bismuth aluminum chloride BiAlCl6 (P2_1/c) / r2SCAN+rVV10 / rms displacement of Bi along the a axis at 298 K 0.137 Å / √⟨u_b²⟩ of Bi at 298 K 0.146 Å / rms displacement of Bi along c at 298 K 0.170 Å / rms displacement of Al along the a axis at 298 K 0.156 Å / √⟨u_b²⟩ of Al at 298 K 0.138 Å / rms displacement of Al along c at 298 K 0.173 Å
intermetallic Zr5FeBi2 (Pbam) / r2SCAN meta-GGA / magnetic moment 0.03 Bohr magnetons per atom
intermetallic YScPt4In2 (P-6m2) / r2SCAN meta-GGA / colour parameter L* 73 / colour parameter a* 2 / b* coordinate in CIELAB colour space -1 / C* 3
K2BaMnV2O8 (P-3m1) / r2SCAN+U / EFG tensor eigenvalue Vzz for V -1.63 ×10²¹ V/m² / electric field gradient asymmetry η at the vanadium nucleus 0.00 / magnitude of CQ(V) 2.05 MHz / frequency of the uppermost V NQR line 0.440 MHz